Task: estimate the DFT-r2SCAN result for Hf3Mo2Si3 (space group P63/mcm, hexagonal).
Answer: D_calc 10.21 g/cm^3, cohesive energy of the solid 6.26 eV atom⁻¹ and D(E_F) 0.33 per eV per atom

Q: What does DFT-r2SCAN give for V2Co10PdPt3 (space group Pmm2, orthorhombic)?
A: The volume per atom is 12.2 Å3/atom.

Q: What does DFT-r2SCAN give for BaPdSn2 (space group Cmcm)?
A: The D_calc is 7.18 g/cm^3, the formation energy ΔE_cp relative to the most competing phases is -14 meV atom⁻¹, the cohesive energy of the solid is 3.91 eV atom⁻¹ and the D(E_F) is 0.33 per eV per atom.

Q: What does DFT-PBEsol give for hcp yttrium (remark: without LO-TO splitting)?
A: The highest Γ-point phonon frequency is 157 1/cm.

Q: What does r²SCAN+rVV10 give for the (001) surface of HgCr2O7 (space group C2) (no spin)?
A: The surface energy is 0.27 J/m^2.

Q: What does DFT-PBE give for lithium perchlorate (LiClO4) (space group F-43m, cubic)?
A: The theoretical energy gap is 5.80 eV.

Task: estimate the r²SCAN+rVV10 result for LiAs4O6Br (space group C2/m, monoclinic).
Answer: wavenumber of the lowest optical phonon at the Γ point -161 1/cm and highest Γ-point phonon frequency including LO–TO splitting 802 1/cm

Q: What does DFT-PBEsol give for WMo2 (space group I4/mmm, tetragonal) (same cell size and shape as TiMo2)?
A: The phonon-induced electrical resistivity parallel to the basal plane at room temperature is 5.595 μΩ-cm, the e-ph resistivity at room temperature (I ∥ c) is 5.986 μΩ-cm, the electron-phonon coupling parameter is 0.386 and the electron MFP at room temperature is 13.32 nm.

As measured, RbGeBr3 (perovskite) has a band gap of 2.74 eV.
Q: What does DFT-HSE06 give for rubidium germanium bromide (RbGeBr3) (space group Pna21, orthorhombic)?
A: The theoretical energy gap is 2.83 eV.

Q: What does DFT-r2SCAN give for AgF3 (space group P6122)?
A: The enthalpy of formation is -1.16 eV atom⁻¹.

Q: What does DFT-r2SCAN give for Np2SbAs (space group R-3m)?
A: The enthalpy of formation is -1.25 eV atom⁻¹.

Task: estimate the DFT-r2SCAN result for sodium chloride (NaCl).
Answer: electron effective mass 0.41 m0